DFT results

Calculations on GaInAg2Te4 (0 0 1) (No. 121) (outermost layer a half-occupied layer of Ag, subsurface 2 Te) with r2SCAN+rVV10 yield a computed surface band gap of 0.20 eV.
Calculations on a (1 0 -1) slab of iron pyroborate (Fe2B2O5) (No. 2) (outermost layer O, subsurface Fe, B and 2 O) with r2SCAN+U yield a computed surface band gap of 2.70 eV.